Computed values

[r2SCAN+rVV10] NaCaScBr6 (P-31c): electron density of states mass = 16 m_e, effective density of conduction states at 300 K = 1.7e+21 per cm³, distance to the next conduction band = 0.00 eV, hole mass = 1.9 m_e, hole density of states mass = 3.2 m_e, effective density of valence states at 300 K = 1.4e+20 per cm³
[r²SCAN] SrCuScS3 (Cmcm): electron density of states mass = 0.87 m_e, effective density of conduction states at 300 K = 2e+19 per cm³, distance to the next conduction band = 0.23 eV, hole mass = 0.83 m_e, hole density of states mass = 0.98 m_e, effective density of valence states at 300 K = 2.4e+19 per cm³
[r²SCAN] TlAs₂O₆ (No. 162): electron density of states mass = 0.29 m_e, effective density of conduction states at 300 K = 3.9e+18 per cm³, distance to the next conduction band = 2.68 eV, hole mass = 1.7 m_e, hole density of states mass = 4.1 m_e, effective density of valence states at 300 K = 2.1e+20 per cm³
[r²SCAN] CsK₂AlF₆ (No. 14): electron density of states mass = 0.58 m_e, effective density of conduction states at 300 K = 1.1e+19 per cm³, distance to the next conduction band = 0.86 eV, hole mass = 33 m_e, hole density of states mass = 24 m_e, effective density of valence states at 300 K = 2.9e+21 per cm³
[r²SCAN] SrAg₂SiS₄ (No. 23): electron density of states mass = 0.31 m_e, effective density of conduction states at 300 K = 4.3e+18 per cm³, distance to the next conduction band = 1.33 eV, hole mass = 0.45 m_e, hole density of states mass = 0.46 m_e, effective density of valence states at 300 K = 7.8e+18 per cm³
[r2SCAN+rVV10] BaSm₂Te₄ (No. 62): electron density of states mass = 0.54 m_e, effective density of conduction states at 300 K = 9.8e+18 per cm³, distance to the next conduction band = 0.20 eV, hole mass = 0.55 m_e, hole density of states mass = 0.87 m_e, effective density of valence states at 300 K = 2e+19 per cm³
[r²SCAN] Ac₆OsO₁₂ (No. 148): electron density of states mass = 6.3 m_e, effective density of conduction states at 300 K = 4e+20 per cm³, distance to the next conduction band of its spin = 2.70 eV, distance to the conduction bottom of the other spin = 0.59 eV, hole mass = 10 m_e, hole density of states mass = 6.2 m_e
[r2SCAN+U] Y4MgMn3O12 (P-1): electron density of states mass = 1.2 m_e, effective density of conduction states at 300 K = 3.4e+19 per cm³, distance to the next conduction band of its spin = 0.56 eV, distance to the conduction bottom of the other spin = 1.49 eV, hole mass = 1.1 m_e, hole density of states mass = 1.2 m_e
[r²SCAN] LaZr9O20 (P1): electron density of states mass = 5.3 m_e, effective density of conduction states at 300 K = 3.1e+20 per cm³, distance to the next conduction band of its spin = 3.05 eV, distance to the conduction bottom of the other spin = 3.11 eV, hole mass = 9.1 m_e, hole density of states mass = 9.1 m_e
[r²SCAN] K₂EuIO₆ (No. 225): electron density of states mass = 3.2 m_e, effective density of conduction states at 300 K = 1.4e+20 per cm³, distance to the next conduction band of its spin = 3.16 eV, distance to the conduction bottom of the other spin = 2.96 eV, hole mass = 2.7 m_e, hole density of states mass = 4.0 m_e
[r2SCAN+rVV10] C₂₀H₈CoN₆S₈ (No. 2): electron density of states mass = 5.7 m_e, effective density of conduction states at 300 K = 3.4e+20 per cm³, distance to the next conduction band of its spin = 0.08 eV, distance to the conduction bottom of the other spin = 0.08 eV, hole mass = 11 m_e, hole density of states mass = 6.1 m_e
[r²SCAN] Ca₂InOsO₆ (No. 14): electron density of states mass = 1.5 m_e, effective density of conduction states at 300 K = 4.5e+19 per cm³, distance to the next conduction band of its spin = 0.08 eV, hole mass = 2.6 m_e, hole density of states mass = 2.5 m_e, effective density of valence states at 300 K = 9.9e+19 per cm³